Calculated properties

When ScCdAu4 (space group F-43m) is calculated with WC (remark: doubtful: it includes the strain energy of another functional's geometry), the E_f is -0.32 eV per atom.